* PbBr₂ (lead bromide) (space group R3̄m): vdW-DF-cx cell volume (hexagonal axes, 18 atoms) 636.1 Å³
* BaInP (space group P6₃/mmc): LDA cell volume (6 atoms) 167.1 Å³
* zinc-blende cadmium telluride: PBE cell volume (Z = 4) 291.4 Å³, volume per atom 36.42 Å³
* CoSe₂ (cobalt diselenide) (space group C2/m): r2SCAN+rVV10 cell volume (18 atoms) 304.2 Å³, volume per atom 16.90 Å³
* Ga4C3 (space group R-3m): r2SCAN cell volume (hexagonal axes, 21 atoms) 258.9 Å³
* ordered Ba₀.₅Sr₁.₅Au₃ (space group Amm2): PET-OMAD-S (machine-learned potential) cell volume 543.9 Å³, number of atoms in the cell 20, volume per atom 27.19 Å³
* Li₂CdSiS₂Se₂ (space group C2): LDA cell volume (Z = 2) 334.2 Å³
* InGa₂ (space group P6₃/mmc): r2SCAN cell volume 252.4 Å³, number of formula units Z 4
* Pb₂CdBeS₄ (space group P3m1): HSE06 cell volume (Z = 1) 210.6 Å³, volume per atom 26.33 Å³
* W₃Fe (space group R3̄m): PBE cell volume (hexagonal axes, Z = 3) 180.3 Å³
* CuAg₃Nb₄O₁₂ (space group P1): PBEsol cell volume (Z = 1) 233.6 Å³, volume per atom 11.68 Å³
* Zn₂SnSe₄ (space group I4̄2m): r2SCAN cell volume (14 atoms) 361.6 Å³, volume per atom 25.83 Å³